DFT results

La₃CuSiS₇ [P6₃, hexagonal], v_Si center, under the most favorable growth conditions for the defect; r²SCAN with HSE06 band edges (remark: further charges may be stable); E_f(q = -4, E_F = E_VBM): 8.60 eV
2H-gallium antimonide, Sb_Ga center, under the most favorable growth conditions for the defect; r²SCAN+rVV10 with HSE06 band edges (remark: further charges may be stable); E_f(q = +2, E_F = E_VBM): 1.21 eV; E_f(q = +1, E_F = E_VBM): 1.31 eV; E_f(q = 0, E_F = E_VBM): 1.65 eV
alpha-AlF3 [R-3c], Ge on Al's site, in the growth that favours it most; r²SCAN with HSE06 band edges (remark: further charges may be stable); E_f(q = +1, E_F = E_VBM): -4.58 eV; E_f(q = -1, E_F = E_VBM): 8.50 eV
HgCd₂SeS₂ [Cmc2₁, orthorhombic], In_Cd center, under the most favorable growth conditions for the defect; r²SCAN+rVV10 with HSE06 band edges; E_f(q = +1, E_F = E_VBM): -1.05 eV; E_f(q = 0, E_F = E_VBM): 0.33 eV